DFT results

monoclinic CdSb2Se4 (C2/m) by r²SCAN+rVV10 shifted to the HSE06 gap -> principal refractive index at 589 nm (20° from a) 3.78, index of refraction at 589 nm for light polarized 30° from the c-axis 4.13, index of refraction along b at a wavelength of 589 nm 5.05
Cs2RbI3 (P-3m1) by r²SCAN+rVV10 shifted to the HSE06 gap -> index of refraction at 589 nm for light polarized perpendicular to the c-axis 1.73, refractive index nc at 589 nm 1.74
monoclinic Y(SO4)(OH) (P21/c) by r²SCAN shifted to the HSE06 gap -> index of refraction along b at a wavelength of 589 nm 1.70, principal refractive index at 589 nm (56° from a) 1.71, index of refraction at 589 nm for light polarized 14° from the c-axis 1.71
tetragonal Cu2FeInSe4 (I-42m) by r²SCAN shifted to the HSE06 gap -> index of refraction at 589 nm for light polarized perpendicular to the c-axis 4.58, refractive index nc at 589 nm 4.74
monoclinic Cs3GdO3 (C2/m) by r²SCAN+rVV10 shifted to the HSE06 gap -> index of refraction at 589 nm for light polarized 35° from the c-axis 1.83, index of refraction along b at a wavelength of 589 nm 1.86, principal refractive index at 589 nm (45° from a) 1.90
monoclinic Cs2NaLi3As2 (Pm) by r²SCAN+rVV10 shifted to the HSE06 gap -> index of refraction along b at a wavelength of 589 nm 2.68, refractive index at 589 nm normal to the ab plane 2.91, refractive index n along [100] at λ = 589 nm 3.27
rhombohedral K4MgU3N8 (R-3m) by r²SCAN shifted to the HSE06 gap -> index of refraction at 589 nm for light polarized perpendicular to the c-axis 2.74, refractive index nc at 589 nm 2.20
Rb3OsBr2F6 (P-3m1) by r²SCAN shifted to the HSE06 gap -> index of refraction at 589 nm for light polarized perpendicular to the c-axis 1.64, refractive index nc at 589 nm 1.63